Simulation summary

Compound & Space group & Case & Theory & Remark & Result \\
\hline
CuMoTeO$_6$ & P-42$_1$m, No. 113 & - & r2SCAN+rVV10 & - & magnetic moment 0.1 Bohr magnetons per atom \\
AgCdInSe$_3$ & Cm, No. 8 & - & r2SCAN+rVV10 & - & lowest mode Grüneisen parameter among Γ-point phonons above 50 cm⁻¹ -0.64; Grüneisen parameter γ of the highest Γ-point mode 1.31; pressure coefficient of the highest-frequency Raman mode 5.49 cm⁻¹ per GPa; pressure coefficient of the highest zone-center phonon frequency 5.49 cm⁻¹ per GPa; maximum zone-center phonon frequency without the nonanalytic correction 225 cm^-1; bulk modulus B under hydrostatic conditions 54 GPa \\
AlBrI2 & P-1 & - & LDA & doubtful: it includes the strain energy of another functional's geometry & ΔH$_f$ -1.1 eV/atom \\
Cr$_4$OF$_{11}$ & P1, No. 1 & - & r2SCAN+U & - & electron effective mass m$_e$* at 2° to [1−10] 1.6 mₑ; electron effective mass m$_e$* at 6° to [110] 38 mₑ \\
CaAg$_4$P$_2$ & Cmmm, No. 65 & +1.6% (001) biaxial strain & r²SCAN & - & lowest zone-centre optic mode frequency (negative when imaginary) 63.25 cm^-1 \\
Fr2RuF6 & P-3m1 & - & r²SCAN & - & Ru-site μ$_{spin}$ magnitude (incl. SOC) 1.18 μB \\
Pb$_2$OClF & Cmme, No. 67 & - & r²SCAN & - & splitting of the top two valence bands 0.00 eV \\
RuZn3 on 4H-SiC(000-1) & - & - & r²SCAN & - & γ$_{int}$ 1.29 J/m2 \\
SnS2 & R-3m & - & r2SCAN+rVV10 & - & square root of the per-axis mean-square displacement (MSD) of Sn at 298 K 0.106 angstrom; square root of the per-axis mean-square displacement (MSD) of S at 298 K 0.105 angstrom \\
LaYPd$_5$Si$_2$ & P4/mmm, No. 123 & - & r²SCAN & - & average Bader volume of La 18.4 Å^3; average Bader volume of Y 15.0 Å^3; average Bader volume of Pd 19.3 Å^3; average Bader volume of Si 15.1 Å^3 \\
MnN & I4/mmm & -1% biaxial strain in the (001) plane & PBEsol+DMFT & - & largest screened d-shell local moment in the paramagnetic phase 3.158 μB; largest unscreened (instantaneous) d-shell local moment 3.435 μB \\
W3Co3C & Fd-3m & - & r²SCAN & - & principal EFG component V$_{zz}$ at the W site 19.5 ×10²¹ V/m²; η of the EFG at W 0.91; principal EFG component V$_{zz}$ at the C site -0.13 ×10²¹ V/m²; η of the EFG at C 0.00 \\